Calculated properties

DFT-PBEsol predicts that Mg5 S1 Te4 in I-4m2, #119 has a minimum optical phonon frequency ω_min at the Γ point (imaginary modes negative) of 37.62 cm^-1, an ε_∞ (isotropic average) of 5.466, an isotropically averaged refractive index n(λ → ∞) of 2.338 and a linear birefringence (e-ray index minus o-ray index) of 0.017.
DFT-r2SCAN gives Ba₂SrCaS₄ (barium strontium calcium sulfide) in P2/m, #10 (uniaxially strained by +1.5% along [100]) a minimum optical phonon frequency ω_min at the Γ point (imaginary modes negative) of 69.17 cm^-1.
DFT-HSE06 predicts that WMoSn in I4/mmm (at 1.5 GPa) has a minimum optical phonon frequency ω_min at the Γ point (imaginary modes negative) of 66.45 cm^-1.
vdW-DF-cx gives SiSe₂ (silicon diselenide) in P-3m1, #164 a minimum optical phonon frequency ω_min at the Γ point (imaginary modes negative) of 129.0 cm^-1.
DFT-r2SCAN predicts that the Cu-Ag compound CuAg₈ in I4/mmm, #139 has a minimum optical phonon frequency ω_min at the Γ point (imaginary modes negative) of 78.35 cm^-1.
SevenNet-l3i5 (machine-learned potential) gives Rb2PdF5 in P4/mmm (-2.4% biaxial strain in the (100) plane) a minimum optical phonon frequency ω_min at the Γ point (imaginary modes negative) of 50.53 cm^-1.
SevenNet-0 (machine-learned potential) predicts that TaRh₂B₄ (tantalum rhodium boride) in Immm, #71 (remark: doubtful: it relaxed to a cell whose proportions differ from the given one's by over 8%) has a minimum optical phonon frequency ω_min at the Γ point (imaginary modes negative) of -165.3 cm^-1.
PET-MAD-S 1.6 (machine-learned potential) predicts that the Y-Au-Cu compound Y₂AuCu in Amm2, #38 has a minimum optical phonon frequency ω_min at the Γ point (imaginary modes negative) of 95.24 cm^-1.
DFT-r2SCAN gives In₃AlSb₄ (indium aluminum antimonide) in Pmm2, #25 a minimum optical phonon frequency ω_min at the Γ point (imaginary modes negative) of 40.41 cm^-1, a κ_l,avg (300 K) of 11.81 W/m-K and an average κ_L at 300 K (isotopically pure) of 11.88 W/m-K.
DFT (LDA) predicts that CdI2-type nickel dioxide (remark: doubtful: it relaxed to a cell whose proportions differ from the given one's by over 8%) has a minimum optical phonon frequency ω_min at the Γ point (imaginary modes negative) of 512.9 cm^-1.
DFT-r2SCAN predicts that the Y-Li-Ag compound YLi₄Ag in F-43m, #216 has a minimum optical phonon frequency ω_min at the Γ point (imaginary modes negative) of 71.72 cm^-1.
DFT-HSE06 gives CdPtNiPb in F-43m a minimum optical phonon frequency ω_min at the Γ point (imaginary modes negative) of 66.34 cm^-1.